Simulation summary

tantalum disulfide [R3̄m] by LDA => minimum optical phonon frequency ω_min at the Γ point (imaginary modes negative) 227.8 cm⁻¹
zinc blende gallium arsenide, boron atom occupying a gallium lattice site adjacent to a copper atom occupying a gallium lattice site by r2SCAN => E(0/−1) - E_VBM 0.12 eV, E(−1/−2) - E_VBM 0.48 eV
Ti₇V₆N₁₃ [R3̄] by r2SCAN => modulus of rigidity (G) 192 GPa, Young's modulus 469 GPa
Pb5S2Br6 [C2/m] by r2SCAN+rVV10 => Vzz(S) -2.51 ×10²¹ V/m², EFG asymmetry parameter η at the S site 0.71, magnitude of the S quadrupole coupling constant 4.21 MHz, highest pure quadrupole resonance frequency of sulfur 2.28 MHz
LaSc₂Co₉ [R3̄m] by r2SCAN => magnetization 0.82 T, spin polarization at the Fermi level -60 %
Hg₂P₂O₇·2H₂O [P1̄], sulfur atom occupying an oxygen lattice site, Wyckoff 2i, x = 0.16, y = 0.76, z = 0.02, at equilibrium with the decomposition phases by r2SCAN with HSE06 band edges (remark: further charges may be stable) => E_form (EF at midgap) 5.01 eV
NaMg5CdInO8 [Immm] by r2SCANh => calculated smallest direct gap 4.28 eV, ρ 4.95 g/cm3, energy above the lowest-energy combination of other phases 90 meV/atom
NaCuSe [P4/nmm] by r2SCAN shifted to the HSE06 gap => static index of refraction (electronic only) 2.57, high-frequency dielectric constant 6.61, n at 589 nm 2.74, birefringence Δn at long wavelengths 0.060, birefringence Δn at 589 nm 0.175, photon energy at which the direct absorption coefficient reaches 1 μm⁻¹ 1.25 eV
ruthenium monosilicide [Pnma] by r2SCAN => elastic stiffness C11 431 GPa, elastic stiffness C12 167 GPa, elastic stiffness C13 182 GPa, elastic stiffness C22 303 GPa, elastic stiffness C23 148 GPa, elastic stiffness C33 457 GPa
melt-quenched amorphous Zr₀.₆₆Si₀.₃₄ by r2SCAN (remark: a learned potential made the glass) => harmonic specific heat at 500 K 0.346 J/(g K), harmonic specific heat at 600 K 0.350 J/(g K)
RhAsSe [P2₁3], mobile electrons by r2SCAN+SOC (remark: The undoped crystal's own electrons and holes change the coefficient by 10 μV/K or more up to 10¹⁹ per cm³ at 900 K, and the second set's often at heavier doping and lower temperature too. Those values hang on the gap, and on giving electrons and holes the same relaxation time. r2SCAN usually makes a gap too narrow. HSE06 gives these bands a gap of 1.47 eV) => Seebeck coefficient (1e+18 cm⁻³ doping, 600 K) -752 μV K⁻¹, Seebeck coefficient (1e+19 cm⁻³ doping, 600 K) -554 μV K⁻¹, Seebeck coefficient (1e+20 cm⁻³ doping, 600 K) -360 μV K⁻¹, Seebeck coefficient (1e+21 cm⁻³ doping, 600 K) -188 μV K⁻¹
Ba₂WO₅ [Pnma], barium vacancy, 4c site (0.02, 0.25, 0.21), most favorable growth conditions for this defect by r2SCAN with HSE06 band edges (remark: further charges may be stable) => E_form (EF at midgap) 1.13 eV
Y₄PdIn₁₂ [Im3̄m] by r2SCAN => 450 nm reflectance 66 %, 550 nm reflectance 69 %, 633 nm reflectance 68 %, 650 nm reflectance 67 %
Ti6MoCo5 [Immm] by r2SCAN => dNN(Ti–Co) 2.57 Å, dNN(Ti–Mo) 2.62 Å
Ba₂CuSb₂ [C2/m] by r2SCAN+rVV10 => 400–700 nm absorption cross section per volume of a sphere in water in the small-particle limit 13 μm²/μm³, 700–1350 nm absorption cross section per volume of a sphere in water in the small-particle limit 2.4 μm²/μm³
Sc₂Rh₅BeB₂ [P4/mbm] by r2SCAN => modulus of rigidity (G) 98.0 GPa, Young's modulus 254 GPa, Poisson ratio 0.30, ρ 8.43 g/cm3, bulk modulus 209 GPa, Ranganathan–Ostoja-Starzewski anisotropy index 0.11